First-principles data

Stillinger-Weber (force field) predicts that Cd5STe4 (R3m) has a unit cell volume (hexagonal axes, 30 atoms) of 959.9 Å³.

LDA gives SnY$_2$CaO (No. 123) a unit cell volume of 101.5 Å³ and a number of atoms in the cell of 5.

r²SCAN predicts that K$_2$BaAg$_2$C$_4$N$_4$ (No. 119) has a cell volume of 597.5 Å³ and a number of atoms in the cell of 26.

MACE-MPA-0 (machine-learned potential) predicts that MgLi$_4$GeO$_4$ (No. 12) has a cell volume V of 198.5 Å³ and a number of atoms in the cell of 20.